Crystal  Symmetry  Case  Method  Remark  Result
Au2CoTa3Zn6  Cmmm, #65  -  PBEsol  not the ground state  density of states N(E) averaged over approximately EF ± 0.4 eV 0.560 states/eV per atom; spin polarization near the Fermi level -24.06 %; Hill shear modulus 58.71 GPa; E_Hill 156.8 GPa; largest single-site spin moment (m_max) 1.116 Bohr magnetons; Poisson's ratio (Hill) 0.336
Co7Nb2RuTa2  C2/m, #12  -  HSE06  -  density of states N(E) averaged over approximately EF ± 0.4 eV 0.834 states/eV per atom
Rh3Ga4  R-3m  -  HSE06  -  density of states N(E) averaged over approximately EF ± 0.4 eV 0.355 states/eV per atom
CdCo4Ge4In  C2/m, #12  -  HISS  -  density of states N(E) averaged over approximately EF ± 0.4 eV 0.375 states/eV per atom
FePd2Pt  P3m1, #156  parallel spin configuration  PBEsol  -  density of states N(E) averaged over approximately EF ± 0.4 eV 0.983 states/eV per atom; spin polarization near the Fermi level -7.67 %; largest single-site spin moment (m_max) 2.907 Bohr magnetons
Mg6ZnAl  P-6m2  -  LDA  -  density of states N(E) averaged over approximately EF ± 0.4 eV 0.356 states/eV per atom
CdCo2CuFe2GaNi  Pmm2, #25  (3,3) superlattice  r²SCAN  -  density of states N(E) averaged over approximately EF ± 0.4 eV 0.511 states/eV per atom; spin polarization near the Fermi level -38.52 %; largest single-site spin moment (m_max) 3.024 Bohr magnetons
ScTiP  P4/nmm  -  GAM  -  density of states N(E) averaged over approximately EF ± 0.4 eV 0.798 states/eV per atom
Co3Ru2Si10  R-3m, #166  -  r²SCAN  -  density of states N(E) averaged over approximately EF ± 0.4 eV 0.367 states/eV per atom
FeRe  Pmma, #51  -  BLYP  -  density of states N(E) averaged over approximately EF ± 0.4 eV 0.984 states/eV per atom
In4BiN3  P-43m  -  r²SCAN  -  density of states N(E) averaged over approximately EF ± 0.4 eV 0.416 states/eV per atom; Hill shear modulus 20.94 GPa; E_Hill 58.36 GPa; ω_max(Γ) of the simulation cell 410.0 cm-1; InN–InBi mixing energy (F-43m endmembers as reference) 404.1 meV atom⁻¹; Poisson's ratio (Hill) 0.393
molybdenum mononitride (MoN)  Pm-3m, #221  substitutional C on the N site, site fraction 1/12  PBEsol  -  density of states N(E) averaged over approximately EF ± 0.4 eV 0.380 states/eV per atom
AgPtB  P-3m1  -3% uniaxial strain along [11-20], other dimensions held  LDA  doubtful: the cells may differ in a second way, such as a distortion that only some of them made, so their differences needn't come from the stated change  density of states N(E) averaged over approximately EF ± 0.4 eV 0.369 states/eV per atom
Ca4Ir  Pm-3m, #221  neutral Ir vacancy, 40 atoms per supercell  HSE06  -  density of states N(E) averaged over approximately EF ± 0.4 eV 0.551 states/eV per atom
As3Sr5  P6_3/mcm, #193  substitutional Si on the As site, site fraction 1/12  HSE06  -  density of states N(E) averaged over approximately EF ± 0.4 eV 0.200 states/eV per atom
Co4Rh  I4/m  -  r²SCAN  -  density of states N(E) averaged over approximately EF ± 0.4 eV 0.824 states/eV per atom; spin polarization near the Fermi level -65.79 %; largest single-site spin moment (m_max) 1.983 Bohr magnetons